crystal; space group; method; result
Nb6Cr; C2/m; DFT (PBEsol); unit-cell volume (14 atoms) 232.3 Å³
La3Cu2Si4; P-62m, #189; r2SCAN+rVV10; "unit-cell volume (Z = 1) 191.3 Å³; volume per atom 21.26 Å³"